Calculated properties

Formula, Space group, Functional, Cell volume [Å³], Number of formula units Z
trigonal Mg2SSe, "P3m1, No. 156", PBEsol, 194.2, 2